Calculated properties

compound, symmetry, theory, bulk over shear modulus, longitudinal sound speed [km/s], transverse sound speed [km/s], mean sound speed [km/s], Debye temperature [K], minimum lattice thermal conductivity [W/(m K)]
C12H12FNO3, P-1, r2SCAN+rVV10, 2.33, 3.63, 1.90, 2.12, 304, 0.96
CsS4SiTb, "P212121, no. 19", r2SCAN+rVV10, 1.88, 3.47, 1.94, 2.16, 216, 0.46
AlMnS5Sr2, "P1, no. 1", DFT (r2SCAN), 1.77, 4.97, 2.82, 3.14, 331, 0.74
AgB4FO6, "C2, no. 5", DFT (r2SCAN), 2.05, 4.55, 2.47, 2.76, 363, 1.0